DFT results

NaAgAl₂S₂Te₂ (#5) | DFT-PBEsol | lowest optical phonon frequency at Γ (imaginary shown as negative): 39.92 cm⁻¹ | orientationally averaged electronic relative permittivity εr,∞: 6.447 | orientationally averaged refractive index in the long-wavelength limit: 2.539
BaScAu₂Ga₂ (#164) | DFT-HSE06 | lowest optical phonon frequency at Γ (imaginary shown as negative): 55.68 cm⁻¹
Ti₇Cr (#139) | MACE-MPA-0 (machine-learned potential) | lowest optical phonon frequency at Γ (imaginary shown as negative): 38.00 cm⁻¹
Ti2GaSb3 (P-4m2) | PET-OMAD-S (machine-learned potential) | lowest optical phonon frequency at Γ (imaginary shown as negative): 83.45 cm⁻¹
Pt₂AgZn (#123), at 6 GPa | AM05 | lowest optical phonon frequency at Γ (imaginary shown as negative): 80.45 cm⁻¹
Sc2AgCu2 (I4/mmm) | DFT-PBEsol | lowest optical phonon frequency at Γ (imaginary shown as negative): 104.5 cm⁻¹
Ca₂Co₃Cd (#166) | DFT-PBEsol | lowest optical phonon frequency at Γ (imaginary shown as negative): 95.11 cm⁻¹
Sr2CaO3 (P-3m1), +0.5% biaxial strain in the (0001) plane | DFT-PBEsol | lowest optical phonon frequency at Γ (imaginary shown as negative): 98.48 cm⁻¹ | orientation-averaged phonon thermal conductivity at room temperature: 6.484 W/(m K) | lattice thermal conductivity perpendicular to the c axis at room temperature: 6.500 W/(m K) | phonon thermal conductivity along the c-axis at room temperature: 6.453 W/(m K) | directionally averaged lattice thermal conductivity at room temperature without isotope scattering: 6.505 W/(m K)
MgGaScSe₂STe (#1) | PET-MAD-S 1.6 (machine-learned potential) | lowest optical phonon frequency at Γ (imaginary shown as negative): 64.69 cm⁻¹
Al3NAs2 (I-4m2), +3% biaxial strain in the (001) plane | DFT-r2SCAN | lowest optical phonon frequency at Γ (imaginary shown as negative): 97.92 cm⁻¹ | orientation-averaged phonon thermal conductivity at room temperature: 16.13 W/(m K) | lattice thermal conductivity perpendicular to the c axis at room temperature: 18.39 W/(m K) | directionally averaged lattice thermal conductivity at room temperature without isotope scattering: 16.13 W/(m K)
WMoS₂Se₂ (#187) | HSE06+D3(BJ) | lowest optical phonon frequency at Γ (imaginary shown as negative): 35.23 cm⁻¹
NiCuAl (Cmcm), +1.2% biaxial strain in the (010) plane | PET-OMat-S (machine-learned potential) | lowest optical phonon frequency at Γ (imaginary shown as negative): 53.39 cm⁻¹
HfThI8 (I-4m2) | DFT-HSE06 | lowest optical phonon frequency at Γ (imaginary shown as negative): 15.80 cm⁻¹
Y2Cu3Ga (Cm) | MACE-MPA-0 (machine-learned potential) | lowest optical phonon frequency at Γ (imaginary shown as negative): 73.69 cm⁻¹
SC16 AlAs | DFT-PBEsol | lowest optical phonon frequency at Γ (imaginary shown as negative): 80.63 cm⁻¹
SrLaIr₄Ge₄ (#65) | DFT-PBEsol | lowest optical phonon frequency at Γ (imaginary shown as negative): 72.70 cm⁻¹
CuAu-ordered CuAlSe₂, [110] axis strained uniaxially by +1.6% | DFT (LDA) | lowest optical phonon frequency at Γ (imaginary shown as negative): 51.71 cm⁻¹
rocksalt InN, -1.6% (110) biaxial strain | SOGGA | lowest optical phonon frequency at Γ (imaginary shown as negative): 286.7 cm⁻¹
InAl₂P₃ (#71) | DFT (LDA) | lowest optical phonon frequency at Γ (imaginary shown as negative): 83.78 cm⁻¹
BaSb2As2O11 (R-3m) | r²SCAN+D3(BJ) | lowest optical phonon frequency at Γ (imaginary shown as negative): -190.6 cm⁻¹ | orientationally averaged electronic relative permittivity εr,∞: 3.223 | orientationally averaged refractive index in the long-wavelength limit: 1.795
Al₆PAs₅ (#115) | PET-MAD-S 1.6 (machine-learned potential) | lowest optical phonon frequency at Γ (imaginary shown as negative): 66.55 cm⁻¹ | orientation-averaged phonon thermal conductivity at room temperature: 56.64 W/(m K) | lattice thermal conductivity perpendicular to the c axis at room temperature: 62.78 W/(m K) | phonon thermal conductivity along the c-axis at room temperature: 44.37 W/(m K) | directionally averaged lattice thermal conductivity at room temperature without isotope scattering: 56.64 W/(m K)
In₃AlAs₄ (#25) | DFT-PBEsol | lowest optical phonon frequency at Γ (imaginary shown as negative): 47.74 cm⁻¹
V₂Ru₃Zn (#123), [001] axis strained uniaxially by -2.4% | DFT-r2SCAN | lowest optical phonon frequency at Γ (imaginary shown as negative): 119.7 cm⁻¹
Sn₂Ge₅Si (#156), [0001] axis strained uniaxially by +3% | DFT-r2SCAN | lowest optical phonon frequency at Γ (imaginary shown as negative): 45.12 cm⁻¹
MgSiAsP (#24) | DFT-r2SCAN | lowest optical phonon frequency at Γ (imaginary shown as negative): 103.7 cm⁻¹ | orientationally averaged electronic relative permittivity εr,∞: 8.195 | orientationally averaged refractive index in the long-wavelength limit: 2.863
Ge3Si2 (R-3m), +1.5% biaxial strain in the (0001) plane | GFN1-xTB (tight binding) | lowest optical phonon frequency at Γ (imaginary shown as negative): 45.34 cm⁻¹
LaScPt₂Zn (#119) | DFT-PBEsol | lowest optical phonon frequency at Γ (imaginary shown as negative): 71.69 cm⁻¹
AuGaTe₂ (#122), [110] axis strained uniaxially by +1.2% | MACE-MPA-0 (machine-learned potential) | lowest optical phonon frequency at Γ (imaginary shown as negative): 25.00 cm⁻¹
NiAs-type MgSe (#194), +1.5% (0001) biaxial strain | DFT-PBEsol | lowest optical phonon frequency at Γ (imaginary shown as negative): 122.7 cm⁻¹ | orientation-averaged phonon thermal conductivity at room temperature: 4.038 W/(m K) | lattice thermal conductivity perpendicular to the c axis at room temperature: 3.495 W/(m K) | phonon thermal conductivity along the c-axis at room temperature: 5.125 W/(m K) | directionally averaged lattice thermal conductivity at room temperature without isotope scattering: 4.144 W/(m K)
Zr₂GaC (#160) | DFT-HSE06 | lowest optical phonon frequency at Γ (imaginary shown as negative): 104.4 cm⁻¹
Hg₂Zn₄SeTe₅ (#156) | DFT-PBEsol | lowest optical phonon frequency at Γ (imaginary shown as negative): 17.73 cm⁻¹ | orientation-averaged phonon thermal conductivity at room temperature: 1.108 W/(m K) | lattice thermal conductivity perpendicular to the c axis at room temperature: 1.435 W/(m K) | directionally averaged lattice thermal conductivity at room temperature without isotope scattering: 1.127 W/(m K)
MnCuZn6 (P4/mmm) | HISS | lowest optical phonon frequency at Γ (imaginary shown as negative): 72.15 cm⁻¹